r2SCAN+rVV10 and r2SCAN predicts that Te₂SeO₇ in Pmn2₁ has a strongest infrared line of 624 cm-1, a strongest infrared line's intensity of 1825 km/mol, a total infrared intensity of 9242 km/mol and a highest polar longitudinal frequency of 933 cm-1.
r2SCAN+rVV10 and r2SCAN gives ordered Ba₀.₈Ca₀.₂Te in R3̄m an electron Frohlich coupling of 1.59, an electron polaron binding of 31 meV, an electron polaron mass of 0.52 m_e, a hole Frohlich coupling of 1.80, a hole polaron binding of 35 meV and a hole polaron mass of 0.73 m_e.
r2SCAN predicts that Bi₃O₄F in P2/c has an elastic constant (C11) of 58.7 GPa, an elastic constant (C12) of 27.4 GPa, an elastic constant (C13) of 27.6 GPa, an elastic constant (C22) of 46.2 GPa, an elastic constant (C23) of 5.6 GPa and an elastic constant (C33) of 90.5 GPa.
r2SCAN+U predicts that the (105) surface of Ba3Mo2O7 in I4/mmm (ending in O over half a plane of O, O and Ba) has a surface energy of 1.12 J/m².
r2SCAN predicts that BaMn2N3 in Cmcm has a magnetic moment of 0.07 μB per atom.
r2SCAN gives TiAuSi in Pnma a computed band gap with spin-orbit coupling of 0.00 eV.
r2SCAN+rVV10 with HSE06 band edges gives Fm-3m ZrO2(111) on P63/mmc K3Bi(0001) a valence offset (film less substrate) of -4.73 eV and a conduction offset (film less substrate) of 0.0932 eV.
r2SCAN gives AuSe₂ in P2₁/m a plasma frequency of 0.75 eV, a rms Fermi velocity of 3.51 ×10⁵ m/s, a resistivity times mean free path of 318 ×10⁻¹⁶ Ω m², a lowest plasma frequency of 0.69 eV, a highest plasma frequency of 0.84 eV and a resistivity times mean free path along best axis of 278 ×10⁻¹⁶ Ω m².